Calculated properties

DFT (r2SCAN) gives tetragonal Sc₅Co₂Ge in I4/mcm an energy above hull of 74 meV/atom, a cohesive energy of 4.56 eV/atom, a states at Fermi level of 0.77 per eV per atom, an unenhanced Sommerfeld coefficient of 14.64 mJ/(mol K²) and a density of 4.51 g/cm³.